Formula	Symmetry	Case	Method	Remark	Formation energy [eV per atom]
MgNiO<sub>4</sub>Zr	P2<sub>1</sub>/c	-	r2SCAN+U	-	-2.83
CoMg<sub>4</sub>NiSc<sub>4</sub>	Cmmm	-	DFT-LDA	doubtful: it includes the strain energy of another functional's geometry	-0.20
Ag<sub>4</sub>Nb	C2/m	-	r2SCAN-L	doubtful: it includes the strain energy of another functional's geometry	0.36
C<sub>2</sub>CuLa	Amm2	-	DFT-LDA	doubtful: it includes the strain energy of another functional's geometry	0.01
BaSr2CdTe4	P2/m	-	DFT (PBEsol)	-	-1.30
(Ba<sub>0.35</sub>Ca<sub>0.65</sub>)<sub>2</sub>CuO<sub>3</sub>	Immm	random solid solution	r2SCAN meta-GGA	-	-2.28
TiTa2S2Se4	P3m1	-	rMS-RPBEl	doubtful: it includes the strain energy of another functional's geometry	-0.83
NSc<sub>2</sub>	P-3m1	-	RPA@r2SCAN	-	-1.30
Gd3SbO7	Cmcm	-	r2SCAN meta-GGA	-	-3.16
O<sub>6</sub>SnTi<sub>2</sub>	P-31m	-	r2SCAN meta-GGA	-	-2.80
In<sub>2</sub>Mg<sub>2</sub>O<sub>5</sub>	P-3m1	-	DFT-LDA	doubtful: it includes the strain energy of another functional's geometry	-2.29
C<sub>10</sub>H<sub>10</sub>HgI<sub>2</sub>N<sub>4</sub>	P-1	-	r2SCAN+rVV10	-	-0.01
La2MgGeO6	R-3	-	HSE06 hybrid DFT	-	-2.95
Na<sub>4</sub>NiO<sub>8</sub>Pd<sub>3</sub>	C2/m	-	r2SCAN+U	-	-1.20
KPaSb<sub>2</sub>	R-3m	-	r2SCAN+rVV10	-	-0.60
BiCsGeTe<sub>3</sub>	P2<sub>1</sub>/m	-	r2SCAN+rVV10	-	-0.51